At the r²SCAN+rVV10 level, C₁₈H₁₅N₃O (space group #2) shows a volume of the unit cell (Z = 2) of 646.0 Å³.